Simulation summary

We ran r2SCAN with the coupling to phonons on Zr<sub>2</sub>Al<sub>3</sub> [#43] and found that its r2SCAN electronic specific heat coefficient γ, including any spin-orbit correction is 7.61 mJ/(mol K²). We ran DFT-r2SCAN on Pt2Sc2O7 [Fd-3m] (at 300 K) and found that its median heat-carrier MFP is 210 nm, its median group velocity v<sub>g</sub> of the heat carriers is 3.8 km s⁻¹ and its median phonon scattering time for heat-carrying modes is 35 ps. We ran GFN1-xTB (tight binding) on 3R graphite (carbon) (under an applied pressure of 1.5 GPa) (remark: doubtful: the k-mesh, or the interpolation on it, may be too coarse; without LO-TO splitting) and found that its highest optical phonon frequency at Γ is 1505 cm^-1. As measured, C (diamond, Fd-3m) at ambient pressure has a highest zone-centre phonon of 1332 cm⁻¹ (single crystal, Raman). When SrPd<sub>4</sub>GaSn<sub>2</sub> [#166] is calculated with DFT-r2SCAN, the principal EFG component V<sub>zz</sub> at the Sr site is -1.48 ×10²¹ V/m², the η of the EFG at Sr is 0.00, the size of the Sr NMR quadrupolar coupling C<sub>Q</sub> is 10.9 MHz, the highest nuclear quadrupole resonance frequency of strontium is 1.82 MHz, the principal EFG component V<sub>zz</sub> at the Ga site is -2.42 ×10²¹ V/m² and the η of the EFG at Ga is 0.00. We ran DFT-r2SCAN on Ga3AlO6 [R-3] (at 600 K) and found that its lattice thermal conductivity (k<sub>L</sub>) is 6.0 W/mK, its phonon thermal conductivity of the isotopically pure crystal is 6.0 W/mK, its phonon thermal conductivity for a grain size of 100 nm is 4.4 W/mK, its phononic thermal diffusivity is 1.5 mm²/s, its ρc_v is 4.03 MJ/(m³ K) and its heat-capacity-weighted anharmonic phonon linewidth as a percentage of frequency is 3.7. When Sc<sub>4</sub>SnSbN<sub>2</sub> [#187] is calculated with DFT-r2SCAN, the principal EFG component V<sub>zz</sub> at the Sn site is -33.6 ×10²¹ V/m², the η of the EFG at Sn is 0.00, the principal EFG component V<sub>zz</sub> at the Sb site is -28.8 ×10²¹ V/m², the η of the EFG at Sb is 0.00, the size of the Sb NMR quadrupolar coupling C<sub>Q</sub> is 378 MHz and the highest nuclear quadrupole resonance frequency of antimony is 114 MHz. We ran DFT-PBEsol on MoCoSi [#189] and found that its lowest zone-centre optic mode frequency (negative when imaginary) is 143.4 cm^-1. We ran DFT-r2SCAN on orthorhombic strontium cerate (remark: without LO-TO splitting) and found that its highest optical phonon frequency at Γ is 657 cm^-1. We ran r2SCAN+rVV10 on CsK<sub>2</sub>BAs<sub>2</sub> [#15] and found that its electron effective mass m* is 0.49 m0. When hafnium selenite [#146] is calculated with r2SCAN+rVV10, the V/N is 15.2 Å3/atom. When Th<sub>2</sub>Ag [#140] is calculated with DFT-r2SCAN, the electronic DOS at the Fermi energy is 1.24 per eV per atom. When palladium at an interstitial site (Pd<sub>i</sub>) in 3C-silicon carbide is calculated with r2SCAN with HSE06 band edges (remark: further charges may be stable), the unpaired-spin count for q = +2 is 0.00, the unpaired-spin count for q = +1 is 1 and the unpaired-spin count for q = 0 is 0.00. We ran DFT-r2SCAN on Ca<sub>2</sub>TiSnSi<sub>2</sub>O<sub>10</sub> [#2] and found that its principal EFG component V<sub>zz</sub> at the Ca site is 5.63 ×10²¹ V/m², its η of the EFG at Ca is 0.67, its size of the Ca NMR quadrupolar coupling C<sub>Q</sub> is 5.55 MHz, its highest nuclear quadrupole resonance frequency of calcium is 1.13 MHz, its principal EFG component V<sub>zz</sub> at the Ti site is -11.1 ×10²¹ V/m² and its η of the EFG at Ti is 0.17. We ran r2SCAN+rVV10 on Fr<sub>5</sub>CuO<sub>2</sub>Te [#123] and found that its ⟨q<sub>Bader</sub>⟩(Fr) is 0.75 e, its ⟨q<sub>Bader</sub>⟩(Cu) is 0.33 e, its ⟨q<sub>Bader</sub>⟩(O) is -1.34 e and its ⟨q<sub>Bader</sub>⟩(Te) is -1.42 e. When Ba<sub>3</sub>Te<sub>4</sub>O<sub>11</sub> [#2] is calculated with DFT-r2SCAN, the highest polar longitudinal optical phonon frequency is 790 cm^-1. When silicon clathrate IV is calculated with DFT-r2SCAN (remark: without LO-TO splitting), the highest optical phonon frequency at Γ is 507 cm^-1. Experimentally, Si (diamond, Fd-3m) has a highest zone-centre phonon of 521 cm⁻¹ (Raman scattering). When O migration by the vacancy mechanism in CaSnO3 [Pnma] (charge: -2, path: the easiest that leads in all three directions) is calculated with r2SCAN on a learned potential's paths, the E<sub>m</sub> (3D) is 0.75 eV. We ran r2SCAN with spin-orbit coupling on gold monoselenide [#14] and found that its E<sub>inv</sub> (r2SCAN, negative for inverted bands) is 0.07 eV. When NiSn [#194] is calculated with PBEsol+DMFT, the maximum PM-phase persistent d-shell moment is 0.054 μB, the largest instantaneous d-shell magnetic moment is 0.969 μB and the quasiparticle mass enhancement is 1.208. When CsDy<sub>5</sub>S<sub>8</sub> [#12] is calculated with r2SCAN+rVV10, the formation energy from the elements is -2.35 eV per atom. When In<sub>2</sub>PoS<sub>2</sub> [#109] is calculated with r2SCAN + spin-orbit coupling, the VB spin splitting is 4 meV, the valence-band linear Rashba/Dresselhaus spin-splitting coefficient is 0.20 eV Å, the conduction band spin-splitting energy is 230 meV and the spin-splitting parameter α of the conduction band is 2.0 eV Å. When C<sub>12</sub>H<sub>16</sub>F<sub>6</sub>N<sub>2</sub>O<sub>4</sub>V<sub>2</sub> [#2] is calculated with r2SCAN+rVV10, the elastic constant C<sub>45</sub> is 0.1 GPa, the elastic constant C<sub>46</sub> is -2.4 GPa and the elastic constant C<sub>56</sub> is -2.0 GPa. We ran SCAN+rVV10 on Ti<sub>2</sub>Si<sub>3</sub> [#116] and found that its electronic density of states near the Fermi level (within about 0.4 eV) is 0.690 states/eV per atom. We ran DFT (LDA) on BaAgSiGe2 [I4mm] and found that its electronic density of states near the Fermi level (within about 0.2 eV) is 0.224 states/eV per atom.